Na2PbBr4 [Cmmm] was studied in r²SCAN+rVV10, where its rigidity modulus equals 9.6 GPa, its E equals 24.1 GPa, its Poisson's coefficient ν equals 0.26, its ρ equals 4.49 g/cm³, its bulk modulus equals 16.4 GPa and its universal anisotropy index A^U equals 0.30.

Within r2SCAN, La2Ni4RhGe3 [P-4m2] is found to have a rigidity modulus of 36.0 GPa, an E of 98.8 GPa, a Poisson's coefficient ν of 0.37, a ρ of 8.16 g/cm³, a bulk modulus of 127 GPa and a universal anisotropy index A^U of 0.81.

Experimentally, SiC (6H, P63mc) has a density of 3210 kg/m³ (300 K). Experimentally, SiC (cubic, F-43m) has a bulk modulus of 225 GPa. Experimentally, SiC (phase not stated) has a shear modulus of 169 GPa (296 K, listed among synthetic fibers) and a Poisson's ratio of 0.14 (ceramic). Experimentally, SiC (α, P63mc) has a Young's modulus of 390 GPa (ceramic, sintered). Within r2SCAN, 87R-SiC is found to have a rigidity modulus of 203 GPa, an E of 469 GPa, a Poisson's coefficient ν of 0.16, a ρ of 3.22 g/cm³, a bulk modulus of 228 GPa and a universal anisotropy index A^U of 0.12.

Within r²SCAN+rVV10, AgAu2AlTe4 [I-42m] is found to have a rigidity modulus of 9.0 GPa, an E of 25.7 GPa, a Poisson's coefficient ν of 0.43, a ρ of 7.23 g/cm³, a bulk modulus of 58.0 GPa and a universal anisotropy index A^U of 2.1.

Within r²SCAN+rVV10, C11H9CuN2O6P [P-1] is found to have a rigidity modulus of 6.2 GPa, an E of 16.8 GPa, a Poisson's coefficient ν of 0.34, a ρ of 2.06 g/cm³, a bulk modulus of 13.4 GPa and a universal anisotropy index A^U of 14.

V3SiC [Cmcm] was studied in r2SCAN, where its rigidity modulus equals 125 GPa and its E equals 318 GPa.

Within r2SCAN, HfRh6Sb [P4/mmm] is found to have a rigidity modulus of 110 GPa, an E of 286 GPa, a Poisson's coefficient ν of 0.29, a ρ of 12.6 g/cm³, a bulk modulus of 233 GPa and a universal anisotropy index A^U of 0.59.

Within r2SCAN, ScFeGe [Pnnm] is found to have a rigidity modulus of 65 GPa and an E of 157 GPa.

Experiment gives HfN (Fm-3m) a shear modulus of 141 GPa (isotropic average). Experiment gives HfN (rock salt, Fm-3m) a Young's modulus of 411 GPa. Within PBEsol, HfN [P6_3/mmc] is found to have a rigidity modulus of 172 GPa and an E of 428 GPa.

CaRu4P3 [P4/mmm] was studied in r2SCAN, where its rigidity modulus equals 68.0 GPa, its E equals 168 GPa, its Poisson's coefficient ν equals 0.23, its ρ equals 7.25 g/cm³, its bulk modulus equals 93.6 GPa and its universal anisotropy index A^U equals 1.5.

Within r²SCAN+U, Mg2MnF6 [P4_2/mnm] is found to have a rigidity modulus of 44.0 GPa, an E of 115 GPa, a Poisson's coefficient ν of 0.31, a ρ of 3.46 g/cm³, a bulk modulus of 101 GPa and a universal anisotropy index A^U of 1.6.

Experimentally, Sb (R-3m) has a Poisson's ratio of 0.33 (293 K), a density of 6.69 g/cm³ (300 K) and a bulk modulus of 38.3 GPa (298 K). Experimentally, Sb (rhombohedral, R-3m) has a Young's modulus of 78 GPa. Experimentally, Sb (trigonal, R-3m) has a shear modulus of 20 GPa. Within r²SCAN+rVV10, simple cubic Sb is found to have a rigidity modulus of 30.3 GPa, an E of 78.4 GPa, a Poisson's coefficient ν of 0.29, a ρ of 6.97 g/cm³, a bulk modulus of 63.3 GPa and a universal anisotropy index A^U of 2.8.

La3Rh7Zn2 [R-3m] was studied in r2SCAN, where its rigidity modulus equals 45.3 GPa, its E equals 123 GPa, its Poisson's coefficient ν equals 0.36, its ρ equals 9.79 g/cm³, its bulk modulus equals 146 GPa and its universal anisotropy index A^U equals 0.90.

Pb3Bi2Te2Se4 [R-3m] was studied in r²SCAN+rVV10, where its rigidity modulus equals 22.3 GPa, its E equals 55.9 GPa, its Poisson's coefficient ν equals 0.25, its ρ equals 7.89 g/cm³, its bulk modulus equals 36.5 GPa and its universal anisotropy index A^U equals 1.4.

Ba2MnB6O12 [R-3] was studied in r²SCAN+U, where its rigidity modulus equals 30 GPa and its E equals 77 GPa.

Within r²SCAN+rVV10, Ta2CrB6 [P6/mmm] is found to have a rigidity modulus of 215 GPa and an E of 512 GPa.

Within r2SCAN, CdGaSbTe [R3m] is found to have a rigidity modulus of 23 GPa and an E of 58 GPa.

Sc3Te3Se [I4132] was studied in r²SCAN+rVV10, where its rigidity modulus equals 36.8 GPa, its E equals 89.5 GPa, its Poisson's coefficient ν equals 0.22, its ρ equals 5.38 g/cm³, its bulk modulus equals 52.7 GPa and its universal anisotropy index A^U equals 0.20.

LaMn2P2 [I4/mmm] was studied in r2SCAN, where its rigidity modulus equals 40 GPa and its E equals 102 GPa.

Within r²SCAN+rVV10, P2S5 [P31m] is found to have a rigidity modulus of 9 GPa and an E of 23 GPa.

Hf4TiO5 [P31m] was studied in r²SCAN+U, where its rigidity modulus equals 135 GPa and its E equals 333 GPa.

Within r2SCAN, Sr2Ni3Zn2 [C2/m] is found to have a rigidity modulus of 24.6 GPa, an E of 64.4 GPa, a Poisson's coefficient ν of 0.31, a ρ of 5.51 g/cm³, a bulk modulus of 56.1 GPa and a universal anisotropy index A^U of 0.99.

Within r2SCAN, Ga7AlAs8 [F-43m] is found to have a rigidity modulus of 47.3 GPa, an E of 117 GPa, a Poisson's coefficient ν of 0.23, a ρ of 5.08 g/cm³, a bulk modulus of 72.8 GPa and a universal anisotropy index A^U of 0.44.

Sr3CaN2 [C2/m] was studied in r²SCAN+rVV10, where its rigidity modulus equals 11.6 GPa, its E equals 30.7 GPa, its Poisson's coefficient ν equals 0.33, its ρ equals 3.28 g/cm³, its bulk modulus equals 27.6 GPa and its universal anisotropy index A^U equals 15.